Computed values

- Ca2AgScTe4 (P2/m, no. 10), positive charge carriers (holes): HSE06 + spin-orbit coupling peak thermoelectric power factor per relaxation time at 300 K 4.2 ×10¹⁰ W/(m K² s), peak thermoelectric power factor per relaxation time at 600 K 12 ×10¹⁰ W/(m K² s), peak thermoelectric power factor per relaxation time at 900 K 22 ×10¹⁰ W/(m K² s)
- ordered AgGa0.5Al0.5S2 (I-4, no. 82), positive charge carriers (holes): HSE06 + spin-orbit coupling peak thermoelectric power factor per relaxation time at 300 K 29 ×10¹⁰ W/(m K² s), peak thermoelectric power factor per relaxation time at 600 K 44 ×10¹⁰ W/(m K² s), peak thermoelectric power factor per relaxation time at 900 K 48 ×10¹⁰ W/(m K² s)